Within r2SCAN meta-GGA, strontium magnesium fluoride (Sr2Mg3F10) (C2/m) is found to have a conventional cell volume (Z = 4) of 729.6 Å³.
Within r2SCAN meta-GGA, intermetallic PrIr2Zn4 (P4_2/mnm) is found to have a unit cell volume of 239.1 Å³ and a number of atoms in the cell of 14.